DFT results

| compound | space group | method | magnetic moment per formula unit [μB] |
|---|---|---|---|
| orthorhombic Cs2NaGaP2 | Ibam, #72 | r2SCAN | 0.00 |